According to r²SCAN+rVV10, a-Zr₀.₅Bi₀.₃Ti₀.₂O₁.₈₅ (remark: a learned potential made the glass) has a lattice vibrational entropy at 300 K of 2.59 k_B per atom and a ZPE of 63.9 meV atom⁻¹.